Computed values

Task: estimate the HSE result for trigonal FrCsNaSb (francium cesium sodium antimonide) (P-3m1).
Answer: E_f -0.4 eV/atom

Task: estimate the r²SCAN+rVV10 result for orthorhombic LiZnCl3 (lithium zinc chloride) (Cmc21).
Answer: E_f -1.7 eV/atom

Task: estimate the GGA-PBEsol result for hexagonal TiTaAlC (titanium tantalum aluminum carbide) (P63mc).
Answer: E_f -0.7 eV/atom

Task: estimate the r²SCAN result for V2CrH6 (Immm).
Answer: E_f -0.2 eV/atom